Simulation summary

formula  symmetry  case  functional  remark  calculated energy band gap [eV]  observed
NaLiCuBr3  P21/m  -  HSE06  -  3.4  -
CoFe2In3AlO10  P2/m, monoclinic  -  r2SCAN+U  -  1.5  -
CaNiIn4(110) surface  Cmcm, orthorhombic  12.7 Å film  HISS  -  0.0  -
CsBrCl2  P6_3/mmc, hexagonal  -  HSE06+D3  -  3.7  -
SnWO4  P2/c  -  r2SCAN  -  2.4  SnWO4 (β, cubic, P213): band gap = 2.6 eV
Cu5PdS4  Pmmn  -  HSE06  -  0.0  -
Tl3Nd2PmSe6  C2/m  -  HSE06  4f levels left out  1.6  -
MgBe3Po2Te2  P3m1, trigonal  -  an optimally tuned hybrid with spin-orbit coupling  -  1.4  -